Stillinger-Weber (force field) predicts that ordered ZnSe0.4Te0.6 (space group #119) has a volume of the conventional unit cell of 523.0 Å³ and a number of atoms in the cell of 20.

r²SCAN gives Cr2SbTe (space group #187) a volume of the conventional unit cell of 89.30 Å³, a number of formula units Z of 1 and a volume per atom of 22.32 Å³.

GGA-PBE predicts that MnFe2 (space group #164) has a volume of the conventional unit cell (Z = 1) of 31.50 Å³.

GGA-PBE predicts that Ir3Ni2Si10 (space group #139) has a volume of the conventional unit cell of 441.4 Å³ and a number of formula units Z of 2.